Calculated properties

LaIrSn (P-62m, hexagonal) by r2SCAN → unscreened plasma energy of free electrons 2.72 eV, least unscreened plasma energy over polarisations 2.62 eV, lowest plasmon 13.69 eV, sunlight absorbed by an opaque piece 50 %, daylight through a 10 nm film 24 %, width of hyperbolic range 0.00 eV
Ni5Cu (Cmmm, orthorhombic) by r2SCAN → unscreened plasma energy of free electrons 6.19 eV, least unscreened plasma energy over polarisations 6.10 eV, lowest plasmon 4.97 eV, width of clear window above plasmon 0.00 eV, plasmonic quality −ε1/ε2 at 633 nm 0.73, sunlight absorbed by an opaque piece 27 %
Fe2Co3 (I4/mmm, tetragonal) by r2SCAN → unscreened plasma energy of free electrons 6.99 eV, least unscreened plasma energy over polarisations 6.75 eV, lowest plasmon 8.82 eV, plasmonic quality −ε1/ε2 at 633 nm 0.12, sunlight absorbed by an opaque piece 37 %, daylight through a 10 nm film 28 %
NiCu3 (Pmmn, orthorhombic) by r2SCAN → unscreened plasma energy of free electrons 5.84 eV, least unscreened plasma energy over polarisations 5.61 eV, plasmonic quality −ε1/ε2 at 633 nm 0.49, sunlight absorbed by an opaque piece 32 %, daylight through a 10 nm film 24 %, mean interband ε2 from 800 to 2500 nm 30
Ti2Co2Pd (P4/mbm) by r2SCAN → unscreened plasma energy of free electrons 2.38 eV, lowest plasmon 11.55 eV, sunlight absorbed by an opaque piece 41 %, daylight through a 10 nm film 18 %, width of hyperbolic range 0.00 eV, mean interband ε2 from 800 to 2500 nm 48
Y3Sc2Al3 (Immm, orthorhombic) by r2SCAN → unscreened plasma energy of free electrons 2.98 eV, least unscreened plasma energy over polarisations 2.24 eV, lowest plasmon 13.28 eV, sunlight absorbed by an opaque piece 44 %, daylight through a 10 nm film 19 %, width of hyperbolic range 0.00 eV
LaYIr4 (F-43m, cubic) by r2SCAN → unscreened plasma energy of free electrons 2.36 eV, lowest plasmon 12.74 eV, plasmonic quality −ε1/ε2 at 633 nm 0.42, sunlight absorbed by an opaque piece 34 %, daylight through a 10 nm film 16 %, mean interband ε2 from 800 to 2500 nm 64
LuRuB4 (Pbam, orthorhombic) by r2SCAN → unscreened plasma energy of free electrons 2.89 eV, least unscreened plasma energy over polarisations 2.69 eV, lowest plasmon 22.19 eV, sunlight absorbed by an opaque piece 54 %, daylight through a 10 nm film 29 %, width of hyperbolic range 0.00 eV
CaCuAl3 (I4mm, tetragonal) by r2SCAN → unscreened plasma energy of free electrons 5.99 eV, least unscreened plasma energy over polarisations 5.94 eV, lowest plasmon 13.31 eV, sunlight absorbed by an opaque piece 38 %, daylight through a 10 nm film 22 %, width of hyperbolic range 0.00 eV
Ba8RhAu2Ga (Cmmm, orthorhombic) by r2SCAN → unscreened plasma energy of free electrons 1.79 eV, least unscreened plasma energy over polarisations 1.58 eV, lowest plasmon 7.62 eV, plasmonic quality −ε1/ε2 at 633 nm 0.63, sunlight absorbed by an opaque piece 46 %, daylight through a 10 nm film 49 %
La2IrIn8 (P4/mmm, tetragonal) by r2SCAN → unscreened plasma energy of free electrons 4.52 eV, least unscreened plasma energy over polarisations 3.08 eV, lowest plasmon 12.02 eV, plasmonic quality −ε1/ε2 at 633 nm 0.29, sunlight absorbed by an opaque piece 35 %, daylight through a 10 nm film 20 %
SrLa2Au3 (P4/mmm, tetragonal) by r2SCAN → unscreened plasma energy of free electrons 4.63 eV, least unscreened plasma energy over polarisations 3.70 eV, lowest plasmon 11.48 eV, plasmonic quality −ε1/ε2 at 633 nm 0.54, sunlight absorbed by an opaque piece 38 %, daylight through a 10 nm film 45 %
Ba2Pd2Ga (Immm) by r2SCAN → unscreened plasma energy of free electrons 3.31 eV, least unscreened plasma energy over polarisations 1.75 eV, lowest plasmon 7.71 eV, plasmonic quality −ε1/ε2 at 633 nm 0.12, sunlight absorbed by an opaque piece 44 %, daylight through a 10 nm film 38 %
TaPd2Cu2 (C2/m) by r2SCAN → unscreened plasma energy of free electrons 3.76 eV, least unscreened plasma energy over polarisations 2.55 eV, lowest plasmon 12.81 eV, sunlight absorbed by an opaque piece 44 %, daylight through a 10 nm film 19 %, width of hyperbolic range 0.00 eV
YCo4Zn (F-43m, cubic) by r2SCAN → unscreened plasma energy of free electrons 4.13 eV, lowest plasmon 14.63 eV, plasmonic quality −ε1/ε2 at 633 nm 0.49, sunlight absorbed by an opaque piece 36 %, daylight through a 10 nm film 24 %, mean interband ε2 from 800 to 2500 nm 50
Ti2Sn (P63/mmc) by r2SCAN → unscreened plasma energy of free electrons 1.64 eV, least unscreened plasma energy over polarisations 1.21 eV, lowest plasmon 17.13 eV, sunlight absorbed by an opaque piece 45 %, daylight through a 10 nm film 24 %, width of hyperbolic range 0.00 eV